Calculated properties

m = 4 monophosphate tungsten bronze W2O4(PO4) by r2SCAN+U -> total spin moment per formula unit 1.00 μB
Hf2MnIn in #123 by r2SCAN meta-GGA -> total spin moment per formula unit 0.00 μB
Na2CN2 in #12 by r2SCAN meta-GGA -> total spin moment per formula unit 0.00 μB
CrTe2 in #205 by TM (remark: other calculations of this phase find no net moment) -> total spin moment per formula unit 2.34 μB